At the PBEsol level, CHf2S MAX phase shows a density of states N(E) averaged over approximately E_F ± 0.2 eV of 0.174 states/eV per atom. According to r2SCAN, Al7Ti [No. 225] (+2% biaxial strain in the (001) plane) has a density of states N(E) averaged over approximately E_F ± 0.2 eV of 0.607 states/eV per atom, a strain energy per atom of 5.966 meV/atom and an average in-plane stress (tensile positive) of 2.862 GPa. According to r2SCAN, Nb5V2 [No. 166] has a density of states N(E) averaged over approximately E_F ± 0.2 eV of 1.453 states/eV per atom. According to HSE06, GePdTi [No. 189] (+3.6% biaxial strain in the (0001) plane) has a density of states N(E) averaged over approximately E_F ± 0.2 eV of 0.268 states/eV per atom, a strain energy per atom of 20.51 meV/atom and an average in-plane stress (tensile positive) of 5.324 GPa.